Al₂CTe [R3m], (112̄0) slab, film thickness 5.4 Å
functional: DFT-PBEsol
surface electron affinity: 4.26 eV

BiBr₃ (bismuth tribromide) [Pnma]
functional: r²SCAN+rVV10
magnitude of the lattice energy: 122.7 kJ mol⁻¹

B2 AgMg [Pm3̄m]
functional: DFT (LDA)
mean density of states in a window of roughly ±0.2 eV centred on EF: 0.267 states/eV per atom
⟨vF⟩: 13.42 10⁵ m/s
Hill shear modulus: 32.66 GPa
isotropic Young's modulus in the Voigt–Reuss–Hill (VRH) scheme: 86.59 GPa
C11: 99.44 GPa
C12: 74.42 GPa
measured: C11 = 83.8 GPa (beta', single crystal, 300 K), C12 = 57.65 GPa (beta', single crystal, 200 K)

ZrHfCN [R3m], (112̄0) slab, film thickness 9.8 Å
functional: DFT (r2SCAN)
work function Φ: 3.09 eV